First-principles data

We ran r²SCAN on Mg3HfRh4 (P4/mmm) and found that its NN Hf–Rh separation is 2.71 Å and its NN Mg–Rh separation is 2.71 Å. When PtPd$_{12}$Sb$_3$ (P4/mmm, No. 123) is calculated with r²SCAN, the NN Pd–Sb separation is 2.71 Å, the NN Pd–Pd separation is 2.80 Å and the NN Pd–Pt separation is 2.80 Å. When Sn$_3$CoY$_3$ (C2/m, No. 12) is calculated with r²SCAN, the NN Co–Sn separation is 2.61 Å, the NN Sn–Sn separation is 2.95 Å, the NN Y–Sn separation is 3.05 Å and the NN Y–Co separation is 3.11 Å. We ran r2SCAN+rVV10 on C6H12N2O8 (P21/c) and found that its NN H–N separation is 1.03 Å, its NN C–H separation is 1.09 Å, its NN H–O separation is 1.09 Å and its NN C–O separation is 1.23 Å. When NdIr2Si2 (P4/nmm) is calculated with r²SCAN, the NN Ir–Si separation is 2.41 Å and the NN Nd–Ir separation is 3.17 Å. We ran r²SCAN on CaPt2AlSi (P4/nmm) and found that its NN Pt–Si separation is 2.41 Å, its NN Pt–Al separation is 2.55 Å and its NN Ca–Pt separation is 3.16 Å. We ran r2SCAN+rVV10 on La3Sc2Se7 (C2/m) and found that its NN Sc–Se separation is 2.63 Å and its NN La–Se separation is 2.93 Å. We ran r²SCAN on Ru$_2$Ta$_2$Sc (Cmcm, No. 63) and found that its NN Ta–Ru separation is 2.69 Å and its NN Sc–Ru separation is 2.76 Å. We ran r2SCAN+rVV10 on Pd$_2$SrBa$_3$ (C2/m, No. 12) and found that its NN Sr–Pd separation is 3.07 Å and its NN Ba–Pd separation is 3.09 Å. We ran r²SCAN on SnGeSi2 (I-42d) and found that its NN Ge–Si separation is 2.42 Å and its NN Sn–Si separation is 2.59 Å. We ran r2SCAN+rVV10 on VCs$_6$As$_4$ (P6$_3$mc, No. 186) and found that its NN V–As separation is 2.35 Å and its NN Cs–As separation is 3.56 Å. We ran r2SCAN+rVV10 on K$_7$O$_2$Br$_3$ (I4/mmm, No. 139) and found that its NN K–O separation is 2.52 Å and its NN K–Br separation is 3.30 Å. When CrCuSrSe$_3$ (Cmcm, No. 63) is calculated with r²SCAN, the NN Cu–Se separation is 2.39 Å, the NN Cr–Se separation is 2.63 Å and the NN Sr–Se separation is 3.10 Å. We ran r2SCAN+rVV10 on GdI$_4$ (C2/m, No. 12) and found that its NN I–I separation is 2.67 Å and its NN Gd–I separation is 3.04 Å. We ran r²SCAN on Rb2SbClF6 (C2/m) and found that its NN Sb–F separation is 1.89 Å, its NN Rb–F separation is 2.81 Å and its NN Rb–Cl separation is 3.22 Å. When HfRaSe$_3$ (C2/m, No. 12) is calculated with r2SCAN+rVV10, the NN Hf–Se separation is 2.66 Å and the NN Ra–Se separation is 3.41 Å. We ran r2SCAN+U+rVV10 on MnCo$_2$RbBr$_8$ (R$\bar{3}$, No. 148) and found that its NN Co–Br separation is 2.36 Å, its NN Mn–Br separation is 2.62 Å and its NN Rb–Br separation is 3.77 Å. When TlSr$_2$Si$_2$ (Cmmm, No. 65) is calculated with r²SCAN, the NN Si–Si separation is 2.38 Å, the NN Sr–Si separation is 3.23 Å and the NN Tl–Si separation is 3.27 Å. When Hf$_2$CN (R$\bar{3}$m, No. 166) is calculated with r²SCAN, the NN Hf–C separation is 2.28 Å and the NN Hf–N separation is 2.31 Å. When C$_{17}$H$_{15}$BrO (P2$_1$, No. 4) is calculated with r2SCAN+rVV10, the NN H–O separation is 0.99 Å, the NN C–H separation is 1.08 Å, the NN C–C separation is 1.34 Å and the NN C–Br separation is 1.90 Å. When Sr2NiTeO6 (I4/m) is calculated with r2SCAN+U, the NN Te–O separation is 1.92 Å, the NN Ni–O separation is 2.06 Å and the NN Sr–O separation is 2.59 Å. When C$_{10}$H$_{12}$Br$_8$MnN$_6$ (P$\bar{1}$, No. 2) is calculated with r2SCAN+rVV10, the NN N–H separation is 1.01 Å, the NN C–H separation is 1.08 Å, the NN C–N separation is 1.33 Å, the NN C–C separation is 1.38 Å, the NN C–Br separation is 1.89 Å and the NN H–Br separation is 2.42 Å. We ran r2SCAN+rVV10 on PaSc$_2$Tl$_2$S$_6$ (C2/m, No. 12) and found that its NN Sc–S separation is 2.60 Å, its NN Pa–S separation is 2.72 Å and its NN Tl–S separation is 3.16 Å. We ran r2SCAN+rVV10 on TaIrTe4 (Pmn21) and found that its NN Ir–Te separation is 2.65 Å and its NN Ta–Te separation is 2.65 Å.